DFT results

BaB2O3F2 (space group P31m), gap: HSE06, wavelength: 589, thickness: 500
functional: r²SCAN with independent particles and HSE06's gap, at long wavelengths
static refractive index in the independent-particle approximation: 1.63
long-wavelength birefringence in the independent-particle approximation: 0.009

CsTaF6 (space group R-3), gap: HSE06, wavelength: 589, thickness: 500
functional: r²SCAN with independent particles and HSE06's gap, at long wavelengths
static refractive index in the independent-particle approximation: 1.49
long-wavelength birefringence in the independent-particle approximation: 0.012

SbSeI (space group C2/m), gap: own, wavelength: 589, thickness: 500
functional: r²SCAN+D4 with independent particles and r²SCAN+D4's gap, at long wavelengths
static refractive index in the independent-particle approximation: 3.28
long-wavelength birefringence in the independent-particle approximation: 0.774

NaCaCuO2 (space group I4mm), gap: HSE06, wavelength: 589, thickness: 500
functional: r²SCAN with independent particles and HSE06's gap, at long wavelengths
static refractive index in the independent-particle approximation: 1.98
long-wavelength birefringence in the independent-particle approximation: 0.014

LiZnN (space group F-43m), gap: HSE06, wavelength: 589, thickness: 500
functional: r²SCAN+rVV10 with independent particles and HSE06's gap, at long wavelengths
static refractive index in the independent-particle approximation: 2.37
long-wavelength birefringence in the independent-particle approximation: 0.000

Rb2TiAs2 (space group Ibam), gap: HSE06, wavelength: 589, thickness: 500
functional: r²SCAN+rVV10 with independent particles and HSE06's gap, at long wavelengths
static refractive index in the independent-particle approximation: 2.79
long-wavelength birefringence in the independent-particle approximation: 1.213

NaNbBr2Cl6 (space group P-1), gap: HSE06, wavelength: 633, thickness: 500
functional: r²SCAN with independent particles and HSE06's gap, at long wavelengths
static refractive index in the independent-particle approximation: 2.06
long-wavelength birefringence in the independent-particle approximation: 0.421

CaTa2O6 (space group Pmc21), gap: HSE06, wavelength: 589, thickness: 500
functional: r²SCAN with independent particles and HSE06's gap, at long wavelengths
static refractive index in the independent-particle approximation: 2.07
long-wavelength birefringence in the independent-particle approximation: 0.019

RbHgScSe3 (space group Cmcm), gap: own, wavelength: 2000, thickness: 500
functional: r²SCAN+rVV10 with independent particles and r²SCAN+rVV10's gap, at long wavelengths
static refractive index in the independent-particle approximation: 2.70
long-wavelength birefringence in the independent-particle approximation: 0.395

Na2NiSe2 (space group Cmc2_1), gap: own, wavelength: 589, thickness: 500
functional: r²SCAN with independent particles and r²SCAN's gap, at long wavelengths
static refractive index in the independent-particle approximation: 2.82
long-wavelength birefringence in the independent-particle approximation: 0.772

AgPb2BS4 (space group I-42m), gap: HSE06, wavelength: 589, thickness: 500
functional: r²SCAN+rVV10 with independent particles and HSE06's gap, at long wavelengths
static refractive index in the independent-particle approximation: 3.50
long-wavelength birefringence in the independent-particle approximation: 0.214

LuAcS3 (space group Cmcm), gap: HSE06, wavelength: 589, thickness: 500
functional: r²SCAN+rVV10 with independent particles and HSE06's gap, at long wavelengths
static refractive index in the independent-particle approximation: 2.47
long-wavelength birefringence in the independent-particle approximation: 0.047